Simulation summary

Y3Ni2Sn4 (space group C2/m)
functional: DFT (r2SCAN)
N(EF): 0.51 per eV per atom

VFeNiGa (space group F-43m)
functional: DFT (r2SCAN)
N(EF): 0.64 per eV per atom

HfSnSe4 (space group C2/m)
functional: r2SCAN+rVV10
N(EF): 0.12 per eV per atom

Fe2VSe4 (space group C2/m)
functional: DFT (r2SCAN)
N(EF): 0.28 per eV per atom

Ba2MgIn7 (space group P-4m2)
functional: DFT (r2SCAN)
N(EF): 0.27 per eV per atom

Cs2AgAu (space group Amm2)
functional: DFT (r2SCAN)
N(EF): 0.048 per eV per atom

ScAuSi (space group P63mc)
functional: DFT (r2SCAN)
N(EF): 0.15 per eV per atom

Rb2BaInAs2 (space group Pmc21)
functional: r2SCAN+rVV10
N(EF): 0.23 per eV per atom

Cr4(P4O13)(PO4)(P2O7) (space group P-1)
functional: r2SCAN+U
N(EF): 0.17 per eV per atom

Fr2Pu3S6 (space group C2/m)
functional: r2SCAN+rVV10
N(EF): 0.49 per eV per atom

ZrZn5 (space group Cmmm)
functional: DFT (r2SCAN)
N(EF): 0.34 per eV per atom

TbRu2P2 (space group I4/mmm)
functional: DFT (r2SCAN)
N(EF): 0.37 per eV per atom

EuPdIn4 (space group Cmcm)
functional: DFT (r2SCAN)
N(EF): 0.40 per eV per atom

Y6Ru5Ga (space group Immm)
functional: DFT (r2SCAN)
N(EF): 0.34 per eV per atom

CaLa3N (space group Pm-3m)
functional: r2SCAN+rVV10
N(EF): 1.13 per eV per atom

Ca2Rh3IrGe4 (space group P-4m2)
functional: DFT (r2SCAN)
N(EF): 0.27 per eV per atom